Q: What does r2SCAN+U give for the sodium plutonium vanadium chloride NaPuVCl6 [P-31c]?
A: The NN V–Cl separation is 2.51 Å, the NN Pu–Cl separation is 2.74 Å and the NN Na–Cl separation is 2.85 Å.

Q: What does the study of adsorption in HSE06 (starting from r2SCAN's structures) give for ordered Ta0.5Nb0.5C (001) [P4/nmm]?
A: The DFT-HSE06 adsorption energy of atomic hydrogen is 0.14 eV.